DFT results

AlIn5P4As2 (P3m1) was studied in LDA, where its calculated band gap equals 0.2 eV. Mg2AgF5 (Cmcm) (+2% biaxial strain in the (001) plane) was studied in HISS+SOC, where its calculated band gap equals 5.3 eV. Experimentally, unstrained CoTa2 (C16, I4/mcm) has a band gap of 0 eV (a metal, no gap). CoTa2 (I4/mcm) (uniaxially strained by +3% along [110]) was studied in HSE06, where its calculated band gap equals 0.0 eV. Within DD-r²SCANH, Ir3CoSb4Se4 (R3) (keeping the CoIr3Sb4Te4 lattice) is found to have a calculated band gap of 1.2 eV. LiNa3Te2 (P-4m2) was studied in HSE06, where its calculated band gap equals 3.1 eV. A disordered solid solution of Bi4Ge0.2Sn0.8Te7 (P-3m1) was studied in HSE06, where its calculated band gap equals 0.8 eV. ZnLa2Si2 (C2/m) was studied in HSE06, where its calculated band gap equals 0.0 eV. Within revTPSS, Mg2PdPt (I4/mmm) is found to have a calculated band gap of 0.0 eV. Within r²SCAN+U, RhCoNaF6 (P312) is found to have a calculated band gap of 2.6 eV. Within HSE06, PaSeCl2 (P2_1/m) is found to have a calculated band gap of 2.6 eV. GaAl2In3Sb6 (P31m) (biaxially strained by +1.5% in the (0001) plane, cell otherwise fixed) was studied in revTPSS, where its calculated band gap equals 0.2 eV. ErTlSe2 (R-3m) was studied in HSE06 (remark: doubtful), where its calculated band gap equals 1.7 eV. Within r2SCAN, Pt5LaGe2 (Immm) is found to have a calculated band gap of 0.0 eV. Within HSE06, SrCa2Te3 (C2/m) (C2/m order) is found to have a calculated band gap of 2.4 eV. Within HSE06, C10H18O2 (C2) is found to have a calculated band gap of 6.0 eV. Within r2SCAN, Zn3AgKO4 (Cm) (biaxially strained by +2.4% in the (010) plane, cell otherwise fixed) is found to have a calculated band gap of 0.6 eV. Within WC, L12 Pt3Mn is found to have a calculated band gap of 0.0 eV. Ag6Mo2O7ClF3 (P3m1) was studied in r2SCAN, where its calculated band gap equals 2.0 eV. Within r²SCAN+rVV10, NbSnCl6 (C2/m) is found to have a calculated band gap of 0.1 eV. Within r2SCAN, Au2Pd4Nb (P1) is found to have a calculated band gap of 0.0 eV. V2Hg3O6 (C2/m) was studied in an optimally tuned hybrid with spin-orbit coupling, where its calculated band gap equals 2.6 eV. C5H11CuN3O3 (P-1) was studied in HSE06, where its calculated band gap equals 4.4 eV. SnRe3S6Se2 (P3m1) was studied in HISS+SOC, where its calculated band gap equals 0.0 eV. Au2Ti (I4/mmm) ([100]–[001] shear strain: +2.4%) was studied in TM, where its calculated band gap equals 0.0 eV. Fe2Ge3 (R-3c) was studied in r2SCAN, where its calculated band gap equals 0.0 eV. CeCaRbBr6 (P-31c) was studied in HSE06, where its calculated band gap equals 4.8 eV. Measurements on HfO2 (phase not stated) find a band gap of 6.0 eV (gate oxide). rutile HfO2 was studied in r²SCAN+rVV10, where its calculated band gap equals 4.5 eV. Within HSE06, Cs2CuBr3 (C2/c) is found to have a calculated band gap of 4.0 eV. When unstrained Bi2O3 (α, monoclinic, P21/c) is measured, the band gap is 2.8 eV. Within HSE06, alpha-Bi2O3 (P2_1/c) ((001)-plane biaxial strain: +1.5%) is found to have a calculated band gap of 3.3 eV. RuPu3Cs2O12 (C2/m) was studied in HSE06, where its calculated band gap equals 1.8 eV. D03 Mg3Y (Fm-3m) was studied in vdW-DF, where its calculated band gap equals 0.0 eV. Within HSE06, ZnMgS2 (P3m1) (8 GPa) is found to have a calculated band gap of 4.0 eV.